{"compound": "CuAu-ordered In0.5Ga0.5P", "system": "P-on-In antisite defect (P(In))", "method": "r²SCAN with HSE06 band edges", "trap level Et − Ev (+2/+1) [eV]": 0.91, "trap depth Ec − Et (+2/+1) [eV]": 0.84, "trap level Et − Ev (+1/0) [eV]": 1.09, "donor ionization energy (+1/0) [eV]": 0.67, "acceptor ionization energy (0/−1) [eV]": 1.59, "trap depth Ec − Et (0/−1) [eV]": 0.16}
{"compound": "beta-germanium disulphide", "system": "N substitutional on S (N(S)), site 4e at 0.07 0.17 0.6", "method": "DFT-HSE06", "acceptor ionization energy (0/−1) [eV]": 1.42, "trap depth Ec − Et (0/−1) [eV]": 2.05}
{"compound": "α-gallium(III) phosphate", "system": "S substitutional on O (S(O)), site 6c at 0.13 0.73 0.8", "method": "r²SCAN with HSE06 band edges", "trap level Et − Ev (+2/+1) [eV]": 0.55, "trap depth Ec − Et (+2/+1) [eV]": 6.13, "trap level Et − Ev (+1/0) [eV]": 1.64, "donor ionization energy (+1/0) [eV]": 5.05}
{"compound": "Bi6SeO12", "space_group": "No. 148", "system": "F substitutional on O (F(O)), site 18f at 0.04 0.16 0.89", "method": "r²SCAN with HSE06 band edges", "remark": "further charges may be stable", "trap level Et − Ev (+1/−1) [eV]": 1.28, "trap depth Ec − Et (+1/−1) [eV]": 1.75}
{"compound": "m-zirconium(IV) oxide", "system": "Ta–Hf complex (Ta(Zr)–Hf(Zr))", "method": "DFT-HSE06", "trap level Et − Ev (+1/0) [eV]": 4.57, "donor ionization energy (+1/0) [eV]": 0.63}
{"compound": "rubidium zirconium phosphate", "space_group": "No. 167", "system": "Zr monovacancy (V(Zr))", "method": "r²SCAN with HSE06 band edges", "trap level Et − Ev (−3/−4) [eV]": 3.58, "trap depth Ec − Et (−3/−4) [eV]": 2.74}
{"compound": "β-trisilicon tetranitride", "system": "vacancy–B complex (V(N)–B(Si))", "method": "DFT-r2SCAN", "remark": "B_Si–v_N(-2) has rearranged away from the named sites; B_Si–v_N(-4) can rearrange into a lower defect; the host may rearrange around B_Si–v_N(-4); B_Si–v_N(-4) may not be converged", "trap level Et − Ev (−2/−4) [eV]": 5.11}
{"compound": "monoclinic hafnium(IV) oxide", "space_group": "No. 14", "system": "S–Nb complex (S(O)–Nb(Hf))", "method": "PBE0", "remark": "a level of Nb_Hf–S_O may be missing", "trap level Et − Ev (+5/+3) [eV]": 1.67, "trap level Et − Ev (+3/+1) [eV]": 2.14, "trap level Et − Ev (+1/0) [eV]": 4.02, "acceptor ionization energy (0/−1) [eV]": 4.66}
{"compound": "yttrium platinum antimonide", "space_group": "No. 216", "system": "Te substitutional on Sb (Te(Sb))", "method": "DD-RSH-CAM", "remark": "further charges may be stable", "trap level Et − Ev (+1/0) [eV]": 0.66, "donor ionization energy (+1/0) [eV]": 0.00}
{"compound": "CuGaOS", "space_group": "No. 14", "system": "Mg substitutional on Cu (Mg(Cu))", "method": "r²SCAN with HSE06 band edges", "trap level Et − Ev (+1/0) [eV]": 1.31, "donor ionization energy (+1/0) [eV]": 0.03}
{"compound": "C2H4K2N2O5", "space_group": "P21/c", "system": "N vacancy, site 4e at 0.26 0.51 0.52", "method": "DFT-HSE06", "trap level Et − Ev (+1/0) [eV]": 1.62, "donor ionization energy (+1/0) [eV]": 2.88, "acceptor ionization energy (0/−1) [eV]": 3.97, "trap depth Ec − Et (0/−1) [eV]": 0.53}
{"compound": "In2Se2S", "space_group": "C2/m", "system": "S on In's site, site 4i at 0.12 0 0.44", "method": "DD-RSH-CAM", "remark": "The perfect crystal gains by a distortion that a defect or a carrier set off in another calculation, so it is probably unstable at 0 K, and these numbers are for the undistorted form", "trap level Et − Ev (+1/0) [eV]": 1.22, "donor ionization energy (+1/0) [eV]": 1.14, "acceptor ionization energy (0/−1) [eV]": 1.26, "trap depth Ec − Et (0/−1) [eV]": 1.10}